First-principles data

| Compound | Space group | Method | Crystallographic density Dx [g/cc] |
|---|---|---|---|
| tetragonal VCrMg₆O₈ | P4/mmm, #123 | r2SCAN+U | 4.09 |